Calculated properties

[DFT (r2SCAN)] hexagonal vanadium gallium carbide V4GaC3 (P6_3/mmc, hexagonal): E_form = -0.6 eV atom⁻¹
[DFT (PBEsol)] tetragonal InBSb2 (P-4m2, tetragonal) (remark: doubtful): density of electronic states g(E) within roughly 0.2 eV on either side of the Fermi level = 0.126 states/eV per atom